Computed values

With r²SCAN, we obtain for full-Heusler Ni2ZrIn an isobaric heat capacity at 300 K of 100.0 J/(mol K), a gravimetric heat capacity (T = 300 K) of 0.310 J/(g K) and an electronic contribution to the heat capacity of 2.0 J/(mol K).
With r2SCAN+rVV10, we obtain for orthorhombic Cu3GeTe4 [Pmn2_1, no. 31] a distance to the convex hull of 9 meV per atom, a cohesive energy (E_coh) of 3.42 eV atom⁻¹, a total density of states (TDOS) at E_F of 0.34 per eV per atom, a bare Sommerfeld coefficient of 6.48 mJ/(mol K²), a crystal density of 6.24 g cm⁻³ and an energy of formation including the spin-orbit interaction of -0.104 eV atom⁻¹.
With r²SCAN, we obtain for tetragonal Ba2PtZn3Ge4 [P-4m2, no. 115] a distance to the convex hull of 73 meV per atom, a cohesive energy (E_coh) of 3.46 eV atom⁻¹, a total density of states (TDOS) at E_F of 0.34 per eV per atom, a bare Sommerfeld coefficient of 8.0 mJ/(mol K²), a crystal density of 7.39 g cm⁻³ and an energy of formation including the spin-orbit interaction of -0.482 eV atom⁻¹.
With r2SCAN, harmonic, we obtain for A15 Nb3Si [Pm-3n] an ω_upper/ω_lower of the lowest phonon gap (r2SCAN, 1 if none) of 1.17, a DFT-r2SCAN zero point energy of 32.2 meV per atom and a r²SCAN-calculated S_vib at 298 K of 128.8 J/(mol K).